DFT results

formula  space group  theory  result
Nb3Mo2Rh  P4/mmm  DFT-r2SCAN  energy above hull 23 meV/atom; cohesive energy 6.23 eV/atom; states at Fermi level 0.56 per eV per atom; unenhanced Sommerfeld coefficient 7.98 mJ/(mol K²); density 9.63 g/cm³
La₅NiSn₂  Pbam  DFT-r2SCAN  energy above hull 0.0 meV/atom; cohesive energy 4.50 eV/atom; states at Fermi level 0.67 per eV per atom; unenhanced Sommerfeld coefficient 12.64 mJ/(mol K²); density 6.47 g/cm³; formation energy with spin-orbit coupling -0.649 eV/atom